Simulation summary

[r2SCAN+D4] columbite cobalt(II) niobate: volume of the conventional unit cell = 403.6 Å³, number of formula units Z = 4, volume per atom = 11.21 Å³
[HISS] Rb2FeSe2 (Ibam, no. 72) (remark: doubtful: it relaxed to a cell whose proportions differ from the given one's by over 8%): unit-cell volume = 663.8 Å³, number of formula units Z = 4
[MEAM (force field)] NiMn (P-6m2, no. 187): unit cell volume = 23.46 Å³, number of formula units Z = 1
[r²SCAN] scheelite-type potassium tetraoxotechnetate(VII): volume of the unit cell (24 atoms) = 403.9 Å³
[PBE] Mg2SnZn2O5 (R3m, no. 160): conventional cell volume (hexagonal axes) = 403.2 Å³, number of formula units Z = 3
[SG4] YTeO (Cmce, no. 64): volume of the unit cell = 482.0 Å³, number of formula units Z = 8
[RPBE] ZrTi3N4 (Pm-3m): unit-cell volume = 84.38 Å³, number of atoms in the cell = 8
[PBE] TiIrO4 (I-4m2, no. 119): unit cell volume (12 atoms) = 147.4 Å³
[r²SCAN] low-temperature orthorhombic sodium cyanide (Pmmn, no. 59): volume of the unit cell = 93.77 Å³, number of atoms in the cell = 6, volume per atom = 15.63 Å³
[SevenNet-0 (machine-learned potential)] Co5Pd (R32, no. 155): conventional cell volume (hexagonal axes, 18 atoms) = 212.1 Å³, volume per atom = 11.78 Å³
[PBE] Ni3Fe (I4/mmm): cell volume V (Z = 2) = 88.76 Å³
[HSE06] Be4Se3S (P3m1): unit-cell volume = 131.0 Å³, number of formula units Z = 1
[r2SCAN+rVV10] TlSbSe2 (C2/m, no. 12): unit-cell volume (16 atoms) = 447.0 Å³
[r²SCAN] chromium disilicide (CrSi2) (I4/mmm, no. 139): volume of the unit cell (6 atoms) = 69.66 Å³, volume per atom = 11.61 Å³
[PET-OMat-S (machine-learned potential)] Zr2AuCu (P4/mmm, no. 123) (remark: doubtful: it relaxed to a cell whose proportions differ from the given one's by over 8%): unit-cell volume (4 atoms) = 75.15 Å³
[MACE-MPA-0 (machine-learned potential)] LuIn3 (Pm-3m): unit cell volume = 97.20 Å³, number of atoms in the cell = 4
[r²SCAN] LuYMn2Co8 (P6/mmm, no. 191): unit cell volume (Z = 1) = 169.6 Å³
[r²SCAN] AgH3NI (P2_1/m, no. 11): unit cell volume = 196.7 Å³, number of formula units Z = 2
[rigid-ion Morse (force field)] ilmenite-type magnesium metagermanate: unit cell volume (hexagonal axes) = 297.7 Å³, number of atoms in the cell = 30, volume per atom = 9.924 Å³
[MACE-MPA-0 (machine-learned potential)] lanthanum aluminum oxide (LaAlO3) (P-3m1, no. 164): cell volume V (Z = 2) = 127.2 Å³
[r²SCAN] LaLu(BO3)2 (P2_1/m, no. 11): cell volume V = 233.4 Å³, number of formula units Z = 2
[HSE06] Ca3GeO (Pnma, no. 62): unit cell volume = 420.8 Å³, number of atoms in the cell = 20, volume per atom = 21.04 Å³
[vdW-DF2] InB4P3Sb2 (R3m, no. 160): unit cell volume (hexagonal axes) = 543.5 Å³, number of atoms in the cell = 30
[r²SCAN] ZrPtSn (F-43m): unit-cell volume = 259.4 Å³, number of formula units Z = 4